DFT results

| Formula | Symmetry | Method | Result |
|---|---|---|---|
| Sc4Te5Se | C2/m | r2SCAN+rVV10 | states at the Fermi level per eV per atom of its element (Sc 3d) 0.13; states at the Fermi level per eV per atom of its element (Te 5s) 0.002; states at the Fermi level per eV per atom of its element (Te 5p) 0.21; states at the Fermi level per eV per atom of its element (Se 4p) 0.033 |
| Ca2Ir4GaSi3 | P-4m2 | r²SCAN | states at the Fermi level per eV per atom of its element (Ca 3d) 0.28; states at the Fermi level per eV per atom of its element (Ir 5d) 0.34; states at the Fermi level per eV per atom of its element (Ga 4s) 0.057; states at the Fermi level per eV per atom of its element (Ga 4p) 0.34; states at the Fermi level per eV per atom of its element (Si 3p) 0.29 |
| Mn3Fe9Co | P1 | r²SCAN | states at the Fermi level per eV per atom of its element (Mn 3d) 0.60; states at the Fermi level per eV per atom of its element (Fe 3d) 0.53; states at the Fermi level per eV per atom of its element (Co 3d) 0.27 |
| Fe5Pd6Cu | Immm | r²SCAN | states at the Fermi level per eV per atom of its element (Fe 3d) 0.62; states at the Fermi level per eV per atom of its element (Pd 4d) 0.19; states at the Fermi level per eV per atom of its element (Cu 3d) 0.15 |
| Hg3OsF6 | C2/m | r2SCAN+rVV10 | states at the Fermi level per eV per atom of its element (Hg 5d) 0.012; states at the Fermi level per eV per atom of its element (Os 5d) 0.073; states at the Fermi level per eV per atom of its element (F 2p) 0.007 |
| Ca3Ni2P3 | Cmcm | r²SCAN | states at the Fermi level per eV per atom of its element (Ca 3d) 0.14; states at the Fermi level per eV per atom of its element (Ni 3d) 0.52; states at the Fermi level per eV per atom of its element (P 3p) 0.25 |
| BaPdAuSn2 | P4/nmm | r²SCAN | states at the Fermi level per eV per atom of its element (Ba 5d) 0.55; states at the Fermi level per eV per atom of its element (Pd 4d) 0.30; states at the Fermi level per eV per atom of its element (Au 5d) 0.10; states at the Fermi level per eV per atom of its element (Sn 5s) 0.069; states at the Fermi level per eV per atom of its element (Sn 5p) 0.58 |
| Mg6AgIn | P-6m2 | r²SCAN | states at the Fermi level per eV per atom of its element (Ag 4d) 0.025; states at the Fermi level per eV per atom of its element (In 5s) 0.081; states at the Fermi level per eV per atom of its element (In 5p) 0.38 |